According to r2SCAN+rVV10, Cu(100) [Fm-3m] grown on SrCO3(101) [Pnma] (remark: this method failed a lab check: work of separation) has a work of separation of 0.638 J/m^2.
According to r2SCAN+rVV10, TbNiSb(100) [F-43m] grown on Si(100) [Fd-3m], coincidence cell 2 has a work of separation of 2.29 J/m^2, a minimum interfacial distance of 2.20 Å and an interface dipole barrier of -1.15 eV.
At the r2SCAN+rVV10 level, V2O5(001) [P2_1/m] grown on TbPO4(100) [I4_1/amd] shows a work of separation of 0.54 J/m^2, a minimum interfacial distance of 2.51 Å and an interface dipole barrier of -0.49 eV.
According to r2SCAN+rVV10, ZnSnF6(01-12) [R-3] grown on Sr3P2O8(01-12) [R-3m] has a work of separation of 0.864 J/m^2, a minimum interfacial distance of 1.88 Å and an interface dipole barrier of 1.90 eV.
At the r2SCAN+rVV10 level, Sr(10-10) [P6_3/mmc] grown on CaMg2Bi2(10-11) [P-3m1] (remark: this method failed a lab check: work of separation) shows a work of separation of 0.684 J/m^2.
At the r2SCAN+rVV10 level, P63/mcm Hf5Si3(10-10) on P41212 MgAs4(100) (remark: this method failed a lab check: work of separation) shows a work of separation of 2.32 J/m^2.
At the r2SCAN+rVV10 level, AgBr(100) [Fm-3m] grown on Ge(110) [Fd-3m], coincidence cell 4 shows a work of separation of 0.811 J/m^2, a minimum interfacial distance of 2.50 Å and an interface dipole barrier of 0.245 eV.
According to r2SCAN+rVV10, Ge2Sb2Te5(0001) [P-3m1] grown on Au2O3(010) [Fdd2], coincidence cell 2 has a work of separation of 1.01 J/m^2, a minimum interfacial distance of 2.20 Å and an interface dipole barrier of -1.73 eV.
At the r2SCAN+rVV10 level, ZnSnAs2(110) [I-42d] grown on Ge(110) [Fd-3m] shows a work of separation of 2.02 J/m^2, a minimum distance across the interface of 2.40 Å and an interface dipole potential step of -0.13 eV.
At the r2SCAN+rVV10 level, LuS(100) [Fm-3m] grown on NiSi(001) [Pnma] shows a work of separation of 2.01 J/m^2, a minimum interfacial distance of 2.72 Å and a contact potential of -2.16 eV.
At the r2SCAN+rVV10 level, TiGe2(111) [Fddd] grown on TaN(100) [Fm-3m], coincidence cell 2 shows a work of separation of 1.75 J/m^2, a minimum interfacial distance of 2.59 Å and a contact potential of 1.42 eV.
According to r2SCAN+rVV10, Sn2S3(001) [Pnma] grown on BaTi2O5(10-1) [C2] has a work of separation of 0.805 J/m^2, a minimum interfacial distance of 2.18 Å and an interface dipole barrier of 0.678 eV.